First-principles data

- NaAlSnS4 (I-4, No. 82): DFT (PBEsol) C33 21.38 GPa, C44 13.92 GPa, Poisson's ratio (Hill) 0.291, longitudinal acoustic velocity (polycrystalline average) 3.536 km/s, transverse wave speed cT in a polycrystalline solid 1.921 km/s, ΘD (elastic) 217.5 K
- Al2HfN2 (R-3m, No. 166): HSE06+D3(BJ) C33 277.6 GPa, C44 103.4 GPa, Poisson's ratio (Hill) 0.246
- Lu2S (P63mc): DFT (PBEsol) C33 128.8 GPa, C44 38.66 GPa, unscreened plasma energy averaged over polarisation directions 2.178 eV, Drude ħω_p (ab-plane component) 2.054 eV, bare c-axis plasma frequency ωp,c 2.406 eV, product of resistivity and electron mean free path, averaged over directions 25.86 10⁻¹⁶ Ω m²
- AlMo4 (I4/m): HSE06 hybrid DFT C33 419.0 GPa, C44 134.3 GPa, Poisson's ratio (Hill) 0.279, longitudinal acoustic velocity (polycrystalline average) 6.789 km/s, transverse wave speed cT in a polycrystalline solid 3.756 km/s, ΘD (elastic) 502.8 K
- NaCaB5O6(OH)6·5H2O (P-1, No. 2): optB86b-vdW C33 68.0 GPa, C44 19.3 GPa, C66 13.9 GPa
- Ti2GaN (P63/mmc, No. 194): DFT-LDA C33 316 GPa, C44 136 GPa, C66 122 GPa
- gillespite I (BaFeSi4O10): MS2 C33 94.0 GPa, C44 17.2 GPa, C66 43.6 GPa
- Zr3Au2 (I4/mmm, No. 139): DFT (PBEsol) C33 172.2 GPa, C44 77.31 GPa, Poisson's ratio (Hill) 0.312, longitudinal acoustic velocity (polycrystalline average) 4.214 km/s, transverse wave speed cT in a polycrystalline solid 2.204 km/s, ΘD (elastic) 270.9 K
- YLuIn2Al4 (P4/mmm): DFT (PBEsol) C33 147.2 GPa, C44 57.70 GPa, Poisson's ratio (Hill) 0.199, longitudinal acoustic velocity (polycrystalline average) 4.896 km/s, transverse wave speed cT in a polycrystalline solid 3.002 km/s, ΘD (elastic) 363.6 K
- MgZn3Se4 (P-4m2), on the lattice of CdZn3Se4: BLYP C33 64.06 GPa, C44 28.47 GPa, Poisson's ratio (Hill) 0.285, longitudinal acoustic velocity (polycrystalline average) 4.110 km/s, transverse wave speed cT in a polycrystalline solid 2.255 km/s, ΘD (elastic) 253.0 K
- Cr2GaC (P63/mmc): vdW-DF-cx C33 345 GPa, C44 141 GPa, C66 126 GPa
- calcium hexaboride (Pm-3m, No. 221): BEEF-vdW C33 430 GPa, C44 40.9 GPa, C66 40.9 GPa
- rock-salt vanadium mononitride: BEEF-vdW C33 527 GPa, C44 120 GPa, C66 120 GPa [experiment: VN (cubic, Fm-3m): C44 132 GPa (epitaxial single-crystal film on MgO(001), 2.6 um thick, SAW velocity directional variation)]
- Mg2TiVIr2Zn2 (P-4m2, No. 115): DFT (PBEsol) C33 191.1 GPa, C44 75.45 GPa, Poisson's ratio (Hill) 0.357, longitudinal acoustic velocity (polycrystalline average) 4.826 km/s, transverse wave speed cT in a polycrystalline solid 2.275 km/s, ΘD (elastic) 312.6 K
- NaBrO3 (P213): r²SCAN0 C33 64.4 GPa, C44 18.0 GPa, C66 18.0 GPa [experiment: C44 15.1 GPa (single crystal, 298 K, ultrasonic)]
- NaCl-type calcium telluride: RPBE C33 71.9 GPa, C44 18.0 GPa, C66 18.0 GPa